First-principles data

At the GGA-PBEsol level, InSe (I4/mmm) (remark: without LO-TO splitting) shows a top optical phonon of 181 cm⁻¹. Experiment gives InSe (γ (3R), R3m) a highest zone-centre phonon of 225 cm⁻¹ (single crystal, A1 nonpolar mode, Raman scattering).

According to r²SCAN, HfGe2 (Fddd) has a plasma frequency of 5.99 eV, a rms Fermi velocity of 8.73 ×10⁵ m/s, a resistivity times mean free path of 12.5 ×10⁻¹⁶ Ω m², a lowest plasma frequency of 5.75 eV, a highest plasma frequency of 6.29 eV and a resistivity times mean free path along best axis of 10.7 ×10⁻¹⁶ Ω m².